Computed values

compound; space group; theory; remark; result
orthorhombic Ag3MgSc4; Pmmm; r2SCAN; -; "⟨q_Bader⟩(Sc) 1.42 e; ⟨q_Bader⟩(Ag) -1.96 e"
B2 VTc(100)/chalcopyrite AgInTe2(001) junction; -; r2SCAN+rVV10; this method failed a lab check: work of separation; work of separation (WoS) 2.45 J m⁻²